Al$_2$GaCuLa (space group #44) by r2SCAN → avg. Bader vol. (La) 22.6 Å3, avg. Bader vol. (Cu) 21.7 Å3, avg. Bader vol. (Ga) 21.1 Å3, avg. Bader vol. (Al) 15.7 Å3
ZnAuSr$_2$ (space group #11) by r2SCAN → avg. Bader vol. (Sr) 23.2 Å3, avg. Bader vol. (Au) 41.4 Å3, avg. Bader vol. (Zn) 33.4 Å3